{"formula": "LaPSe₃", "sg": "P2₁/m", "xc": "r2SCANh", "remark": "without LO-TO splitting", "top zone-centre optical mode [cm-1]": 388}
{"formula": "SbGa₃P₄", "sg": "P3m1", "xc": "GFN1-xTB (tight binding)", "remark": "without LO-TO splitting", "top zone-centre optical mode [cm-1]": 342}
{"formula": "Sn₂CdPbSb₄", "sg": "I4̄", "xc": "r2SCAN", "remark": "without LO-TO splitting", "top zone-centre optical mode [cm-1]": 168}
{"formula": "CdHgBeSe₃", "sg": "Imm2", "xc": "BLYP", "remark": "without LO-TO splitting", "top zone-centre optical mode [cm-1]": 431}